At the HSE level, PbBi2MgO8 (space group Imm2) shows a calculated band gap of 0.5 eV.

At the r2SCAN+rVV10 level, BaSr2S3 (space group P-3m1) shows an energy above hull of 12 meV/atom, a cohesive energy of 5.02 eV/atom and a density of 3.91 g/cm³.

According to r²SCAN, Ca3RuN3 (space group Cmcm) has a bulk over shear modulus of 1.67, a longitudinal sound speed of 6.56 km/s, a transverse sound speed of 3.78 km/s, a mean sound speed of 4.20 km/s, a Debye temperature of 500 K and a minimum lattice thermal conductivity of 1.3 W/(m K).

At the r2SCAN+rVV10 level, a monoclinic ordered AgInSe₀.₅S₁.₅(1 0 1) slab (space group C2, monoclinic) shows a surface energy of 0.6 J/m2.